Computed values

Q: What does HSE06 give for monoclinic K<sub>3</sub>BAs<sub>2</sub> (space group No. 15)?
A: The strongest infrared line in HSE06 is 984 cm⁻¹, the strength of the strongest infrared line in HSE06 is 1674 km/mol per formula unit, the strength per volume of all the infrared lines in HSE06 is 11.94 km/mol per Å³, the share of the strongest infrared line in the strength of all, in HSE06 is 74 % and the highest vibration at Γ, without the longitudinal shift, in HSE06 is 988 cm⁻¹.